r2SCAN+rVV10 gives Hg2ZnS3 (Cmc21) a formation enthalpy of -0.45 eV/atom.

DFT-PBEsol predicts that tetragonal TiMoCu$_{6}$ (P4/mmm, tetragonal) has a formation enthalpy of 0.20 eV/atom.

TM predicts that trigonal Mn$_{2}$Fe$_{7}$ (P-31m, trigonal) (remark: not the ground state; doubtful) has a formation enthalpy of 0.22 eV/atom.

r2SCAN+rVV10 gives La6PdTe5 (C2/m) a formation enthalpy of -1.65 eV/atom.